Crystal, Symmetry, System, measured, Theory, Remark, Result
LaAg₃Se₃, "R3̄, rhombohedral", -, -, r2SCAN+rVV10, -, K/G 2.42; longitudinal speed of sound 3.32 km s⁻¹; shear sound velocity 1.71 km s⁻¹; average acoustic velocity 1.92 km s⁻¹; characteristic Debye temperature Θ 197 K; lower limit of lattice thermal conductivity 0.44 W/mK
Mo2BC, Cmcm, -, -, r2SCAN meta-GGA, -, R(450 nm) 61 %; R(550 nm) 62 %; R(633 nm) 63 %; R(650 nm) 62 %
lacroixite (NaAl(PO₄)F), -, -, -, r2SCAN meta-GGA, -, B0 119 GPa
Ba₄La₂Cu₅TaO₁₄, "P4/mbm, tetragonal", Oᵢ, -, r2SCAN meta-GGA, -, O binding energy (one added atom) 1.18 eV; partial atomic volume of a single added O atom -0.3 Å^3; M_tot(host cell + one O atom) − M_tot(host cell) 0.00 μB; abs(ΔV) for one added O atom 0.3 Å^3
CuCdGaS3, Cm, at 600 K, -, r2SCAN meta-GGA, -, frequency at 50% cumulative lattice thermal conductivity 34 cm^-1; frequency at 90% cumulative lattice thermal conductivity 68 cm^-1
BiPtF₇, "P2₁/c, monoclinic", -, -, r2SCAN shifted to the HSE06 gap + SOC, -, lowest photon energy with direct absorption coefficient α_dir ≥ 1 μm⁻¹ 3.90 eV; calculated absorption onset relative to the band gap 0.15 eV; lowest photon energy with direct absorption coefficient α_dir ≥ 10 μm⁻¹ 4.58 eV; coefficient of direct absorption for 589 nm light 0.00 per μm; ideal solar conversion efficiency of a 0.5 micron thick PV cell without phonon-assisted absorption 0.1 %
Ba₅Sb₂O₂, "C2/m, monoclinic", -, -, r2SCAN+rVV10, -, cell volume per atom 33.5 Å³/atom
La₂AgSb, "P4/mmm, tetragonal", -, -, r2SCAN+rVV10, -, mean net atomic charge of La from Bader analysis 1.27 e; mean net atomic charge of Ag from Bader analysis -1.00 e; mean net atomic charge of Sb from Bader analysis -1.53 e
amorphous Al₀.₅₆B₀.₄₄O₀.₇₆₆N₀.₄₉, -, -, -, r2SCAN meta-GGA, a learned potential made the glass, ε(0) 7.363
CrBe₁₂, "I4/mmm, tetragonal", -, -, r2SCAN meta-GGA, -, real dielectric function ε1(633 nm) 2.5; imaginary part of the dielectric function at 633 nm 17
Zn incorporated on Ge or Si sites at the boundary between the Si₀.₅Ge₀.₅ layer and the underlying Si(111), -, 1.95×10¹⁴ atoms/cm², -, r2SCAN meta-GGA, the alloy is an ordered stand-in, E_seg (from bulk Si) -0.45 eV; segregation energy E_seg from the Si₀.₅Ge₀.₅ interior 0.05 eV; transfer energy from bulk Si to bulk Si₀.₅Ge₀.₅ -0.50 eV
monoclinic BaCO3, P21/m, -, "BaCO3 (witherite, Pnma): formation enthalpy = -1213 kJ/mol", r2SCAN meta-GGA, -, formation energy -2.44 eV atom⁻¹
Ba4SbPO, I4mm, -, -, r2SCAN + SOC, "The undoped crystal's own electrons and holes change the coefficient by 10 μV/K or more up to 10¹⁸ per cm³ at 900 K, and the second set's often at heavier doping and lower temperature too. Those values hang on the gap, and on giving electrons and holes the same relaxation time. r2SCAN usually makes a gap too narrow. HSE06 gives these bands a gap of 1.07 eV", "S (undoped, 600 K) -157 μV K⁻¹; S (undoped, 900 K) -159 μV K⁻¹"
RuRhCoAl (112̄0) surface, "P3m1, trigonal", 6.8-Å-thick slab, -, r2SCAN meta-GGA, -, γ_surf 2.29 J m⁻²
AgCuHgSnS₄, "I4̄, tetragonal", -, -, HSE06 hybrid DFT, -, calculated Eg 0.76 eV
InGa3As4, P-43m, "Mg on Ga's site, in the growth that favours it most", -, r2SCAN+rVV10 with HSE06 band edges, -, "E_f(q = 0, EF = E_VBM) 0.83 eV; E_f(q = -1, EF = E_VBM) 0.86 eV"
CaMnSbO₆, "P3̄1c, trigonal", temp. 300 K, -, r2SCAN+U, "metallic, and in good metals electrons carry most of the heat; the lattice part leaves out scattering by electrons, so may be too high", lattice thermal conductivity κL 5.0 W/mK; lattice thermal conductivity without isotope scattering 5.0 W/mK; lattice thermal conductivity at a grain size of 100 nm 3.6 W/mK; phonon thermal diffusivity Dph 2.0 mm²/s; isochoric heat capacity per unit volume 2.52 MJ/(m³ K); heat-capacity-weighted anharmonic linewidth (% of frequency) 1.7
YRuRh₂C, "P4/mmm, tetragonal", -, -, r2SCAN meta-GGA, -, Ru–C nearest-neighbor distance 2.06 Å; Rh–C nearest-neighbor distance 2.08 Å; Y–Rh nearest-neighbor distance 2.93 Å
FeIn₂SiSe₆, "C2, monoclinic", -, -, r2SCAN+rVV10, -, cell volume per atom 26.4 Å³/atom
ScHf₃, "Pmmn, orthorhombic", -, -, r2SCAN meta-GGA, -, cell volume per atom 22.6 Å³/atom
HfPd₅Cu₂, "C2/m, monoclinic", "neutral V_Hf, periodic cell with 32 atoms", -, r2SCAN meta-GGA, -, density of states within about 0.4 eV of the Fermi energy 0.650 states/eV per atom
Sc₂NiPdC, "P4/mmm, tetragonal", -, -, r2SCAN meta-GGA, -, carbon 2p occupation number per atom 3.6; centroid of the occupied C 2p PDOS (EF = 0) -3.71 eV
NiRh₄Si₂ (011̄5) surface, "R3̄m, rhombohedral", -, -, r2SCAN meta-GGA, -, workfunction 4.80 eV
C₇H₁₄N₄OS, "P1̄, triclinic", -, -, HSE06 hybrid DFT, -, calculated Eg^dir 3.68 eV; calculated electronic band gap Eg with SOC included 3.64 eV
MgIn₁₂Bi₃, "P4/mmm, tetragonal", -, -, r2SCAN meta-GGA, -, minimum In–In interatomic distance 3.24 Å; Mg–In nearest-neighbor distance 3.24 Å; In–Bi nearest-neighbor distance 3.31 Å
Ba₂CeBiO₆, "R3̄, rhombohedral", -, -, r2SCAN meta-GGA, -, net magnetic moment μ 0.00 Bohr magnetons per atom
YNi₂ (111)/tetragonal GeO₂ (101) interface, -, -, -, r2SCAN+rVV10, -, closest atomic contact across the interface 1.91 Å
P-3m1 Ac2O3(0001) on Fm-3m HfO2(111), -, -, -, r2SCAN+rVV10 with HSE06 band edges, -, valence band lineup (Ac₂O₃ measured from HfO₂) 1.52 eV; conduction band lineup (Ac₂O₃ measured from HfO₂) 0.97 eV
Ni₂PdSe₄, "P1̄, triclinic", -, -, r2SCAN meta-GGA, -, R(450 nm) 49 %; R(550 nm) 57 %; R(633 nm) 58 %; R(650 nm) 59 %
YPd₂Ge, "Pnma, orthorhombic", -, -, r2SCAN meta-GGA, -, imaginary part of the dielectric constant due to interband transitions at 3 eV 12; imaginary part of the dielectric constant due to interband transitions at 5 eV 7.2
Ti₅Fe₄Al, "P4/mmm, tetragonal", -, -, r2SCAN meta-GGA, -, "ωp 3.63 eV; root mean square (RMS) electron velocity on the Fermi surface 3.55 ×10⁵ m/s; λ × ρ0 15.7 ×10⁻¹⁶ Ω m²; ħω_p,min 2.36 eV; largest principal plasma frequency 4.12 eV; ρλ product along the best axis 12.6 ×10⁻¹⁶ Ω m²"
InSiS₃, "C2/m, monoclinic", temp. 600 K, -, r2SCAN+rVV10, -, frequency at 50% cumulative lattice thermal conductivity 70 cm^-1; frequency at 90% cumulative lattice thermal conductivity 400 cm^-1